Computed values

NaSc4B4O2N (space group #164)
functional: r²SCAN
total spin moment per formula unit: 0.00 μB

ScPd2Si2 (space group I4/mmm)
functional: r²SCAN
total spin moment per formula unit: 0.00 μB

filled skutterudite LaFe4Sb12
functional: r²SCAN
total spin moment per formula unit: 0.00 μB

Sr3MnFeO7 (space group #107)
functional: r²SCAN
remark: the magnetic order is undecided
total spin moment per formula unit: 0.00 μB

LaSiN2H (space group #29)
functional: GGA-PBEsol
total spin moment per formula unit: 0.00 μB

Fe3Rh12Cu (space group P4/mmm)
functional: r²SCAN
total spin moment per formula unit: 0.00 μB

ZnIn2SnP4 (space group #121)
functional: HSE06+D3
total spin moment per formula unit: 0.00 μB

LuScNi2 (space group #225)
functional: r²SCAN
total spin moment per formula unit: 0.00 μB